## CdSb<sub>2</sub>O<sub>6</sub> in P-31m, gap: HSE06
the Bethe-Salpeter equation (on r²SCAN's bands, from HSE06's gap) results
first bright exciton energy (based on the HSE06 gap): 3.60 eV